Calculated properties

Compound; Space group; Functional; Remark; Result
Ge2 Mn1 Sr1; #11; DFT-r2SCAN; -; elastic constant (C46) 1.3 GPa
P1 Pd6 Sn2; #189; DFT-r2SCAN; -; "elastic constant (C11) 224 GPa; elastic constant (C12) 130 GPa; elastic constant (C13) 139 GPa; elastic constant (C33) 167 GPa; elastic constant (C44) 65.6 GPa"
O8 P1 V1 Y2; #119; DFT-r2SCAN; -; "elastic constant (C11) 257 GPa; elastic constant (C12) 41.0 GPa; elastic constant (C13) 92.2 GPa; elastic constant (C33) 352 GPa; elastic constant (C44) 56.3 GPa; elastic constant (C66) 17.3 GPa"
Mn1 O6 Sn1 Y2; #146; r2SCAN+U and HSE06; -; elastic constant (C15) -1.0 GPa
B2 Pt8 Si1; #12; DFT-r2SCAN; -; "elastic constant (C44) 42.4 GPa; elastic constant (C55) 80.9 GPa; elastic constant (C66) 134 GPa; elastic constant (C15) 18.1 GPa; elastic constant (C25) -3.6 GPa; elastic constant (C35) 50.0 GPa"
In1 Ir5 Ti4; #123; DFT-r2SCAN; elastically unstable; "elastic constant (C11) 149 GPa; elastic constant (C12) 364 GPa; elastic constant (C13) 159 GPa; elastic constant (C33) 301 GPa; elastic constant (C44) 82.9 GPa; elastic constant (C66) 86.2 GPa"
Ga3 Mg2 Pd2; #12; DFT-r2SCAN; -; elastic constant (C46) 0.2 GPa
Sc4TiCu5; P4/mmm; DFT-r2SCAN; -; "elastic constant (C11) 144 GPa; elastic constant (C12) 78.9 GPa; elastic constant (C13) 81.3 GPa; elastic constant (C33) 148 GPa; elastic constant (C44) 52.0 GPa; elastic constant (C66) 52.1 GPa"